First-principles data

Q: What does PBEsol give for SnGe2S3 [P3m1]?
A: The volume of the unit cell is 123.6 Å³ and the number of atoms in the cell is 6.

Q: What does r2SCAN give for Cu2F6Na [C2/c, no. 15]?
A: The volume of the unit cell is 399.6 Å³ and the number of atoms in the cell is 36.

Q: What does PBEsol give for TiCoSi [P-62m]?
A: The volume of the unit cell (Z = 3) is 113.1 Å³.

Q: What does r2SCAN give for As3In4N [Pmm2, no. 25]?
A: The volume of the unit cell (8 atoms) is 197.3 Å³.

Q: What does PBE+U give for BaNiO2 [Cmcm]?
A: The volume of the unit cell (16 atoms) is 258.9 Å³.

Q: What does Vashishta (force field) give for quartz (O2Si) [P3221, no. 154]?
A: The volume of the unit cell is 113.2 Å³, the number of formula units Z is 3 and the volume per atom is 12.58 Å³.

Q: What does r2SCAN give for As4Cs19F8InS16 [Amm2, no. 38]?
A: The volume of the unit cell is 3407 Å³ and the number of atoms in the cell is 96.

Q: What does HSE06 give for BiInTe2 [R3m, no. 160]?
A: The volume of the unit cell (hexagonal axes) is 421.9 Å³ and the number of formula units Z is 3.

Task: estimate the r2SCAN result for CuSe3TiTl [P21/m, no. 11].
Answer: volume of the unit cell 278.4 Å³, number of formula units Z 2 and volume per atom 23.20 Å³

Q: What does MACE-MPA-0 (machine-learned potential) give for NbIr2Rh [Cmcm]?
A: The volume of the unit cell (16 atoms) is 239.8 Å³.

Q: What does SevenNet-0 (machine-learned potential) give for Cs2NbS4V [P-6m2, no. 187]?
A: The volume of the unit cell is 180.2 Å³ and the number of atoms in the cell is 8.

Q: What does r2SCAN give for Ga3P2Sb [P2/m, no. 10]?
A: The volume of the unit cell is 229.6 Å³ and the number of atoms in the cell is 12.

Q: What does r2SCAN give for A15 AlMo3 [Pm-3n, no. 223]?
A: The volume of the unit cell (8 atoms) is 121.3 Å³ and the volume per atom is 15.16 Å³.

Task: estimate the r2SCAN result for Al2BeGeO6 [Pna21, no. 33].
Answer: volume of the unit cell 341.2 Å³, number of atoms in the cell 40 and volume per atom 8.530 Å³

Q: What does r2SCAN give for MgTi4C3N2 [P3m1]?
A: The volume of the unit cell is 104.5 Å³ and the number of atoms in the cell is 10.

Q: What does r2SCAN give for GeNi2Pb [Pbcm, no. 57]?
A: The volume of the unit cell (Z = 4) is 255.7 Å³.

Task: estimate the r2SCAN result for AlNiSn [I4mm, no. 107].
Answer: volume of the unit cell 102.6 Å³, number of formula units Z 2 and volume per atom 17.09 Å³

Task: estimate the AM05 result for HfNi6Ta [P-6m2, no. 187].
Answer: volume of the unit cell (8 atoms) 96.58 Å³

Task: estimate the LDA result for Cs2Cd2SnTe4 [C2/m].
Answer: volume of the unit cell 621.5 Å³ and number of formula units Z 2

Q: What does PBEsol give for CaLi2Na2P2 [R-3m, no. 166]?
A: The volume of the unit cell (hexagonal axes) is 402.3 Å³, the number of atoms in the cell is 21 and the volume per atom is 19.15 Å³.

Q: What does PBEsol give for FeMn3Rh2 [P4/mmm, no. 123]?
A: The volume of the unit cell is 74.58 Å³ and the number of formula units Z is 1.

Q: What does r2SCAN give for GaSiZr2 [P21/m, no. 11]?
A: The volume of the unit cell (Z = 2) is 147.5 Å³ and the volume per atom is 18.44 Å³.

Task: estimate the PBEsol result for N5VW4 [P-6m2, no. 187].
Answer: volume of the unit cell 97.42 Å³ and number of atoms in the cell 10

Task: estimate the PBEsol result for ordered AlP0.25As0.25Sb0.5 [Cm, no. 8].
Answer: volume of the unit cell 405.1 Å³ and number of atoms in the cell 16

Task: estimate the r2SCAN+U result for O1-NiO2.
Answer: volume of the unit cell 30.81 Å³ and number of formula units Z 1

Task: estimate the r2SCAN result for cubic Ca2Ge.
Answer: volume of the unit cell (Z = 4) 368.9 Å³

Task: estimate the MACE-MPA-0 (machine-learned potential) result for CdO2Sn [I4mm, no. 107].
Answer: volume of the unit cell (Z = 2) 150.4 Å³

Q: What does r2SCAN+rVV10 give for AsFeSe2Ti [C2/m, no. 12]?
A: The volume of the unit cell (Z = 4) is 375.2 Å³ and the volume per atom is 18.76 Å³.

Q: What does r2SCAN give for CaHPd [Cmcm, no. 63]?
A: The volume of the unit cell is 190.8 Å³, the number of formula units Z is 4 and the volume per atom is 15.90 Å³.

Task: estimate the rev-vdW-DF2 result for Br2GePr2 [P-3m1, no. 164].
Answer: volume of the unit cell (5 atoms) 156.7 Å³

Q: What does PET-MAD-S 1.6 (machine-learned potential) give for AlGaSb2 [R3m, no. 160]?
A: The volume of the unit cell (hexagonal axes) is 350.7 Å³ and the number of formula units Z is 3.

Q: What does HSE06 give for Cu2SiS3 [Cmc21]?
A: The volume of the unit cell (Z = 4) is 428.6 Å³.